We ran DFT-LDA on LaLu3B (Pm-3m, cubic) and found that its unit cell volume is 120.5 Å³ and its number of atoms in the cell is 5.
When Al2ZnNa6 (C2/m, monoclinic) is calculated with DFT (PBE), the cell volume V is 505.1 Å³ and the number of formula units Z is 2.